Simulation summary

La2RhGe3 in P6/mmm, hexagonal / r²SCAN / bulk modulus 88 GPa
Cu2SiSeS2 in Cmc21, orthorhombic / r²SCAN / bulk modulus 82 GPa
Zn2PSe4 in I-42m, tetragonal / SevenNet-l3i5 (machine-learned potential) / bulk modulus 34 GPa
LuCuO3 in Pbcm / r2SCAN+U / bulk modulus 153 GPa
Ta2W2Cu in C2/m, monoclinic / EAM (force field) / bulk modulus 188 GPa
YIn2Ga in P4/mmm, tetragonal / r²SCAN / bulk modulus 64 GPa
Zn8SbP7Se8S16 in Cm, monoclinic / r2SCAN+D4 / bulk modulus 32 GPa
AgTlSSe in I212121, orthorhombic / GGA-PBEsol / bulk modulus 53 GPa
YMgAlGe2 in P3m1, trigonal / r²SCAN / bulk modulus 72 GPa
BiSc3Te2 in Cmcm, orthorhombic / GGA-PBEsol / bulk modulus 68 GPa
Cu2Mn3O8 in C2/m / r2SCAN+U / bulk modulus 160 GPa
HfCoIr in Imma / r²SCAN / bulk modulus 222 GPa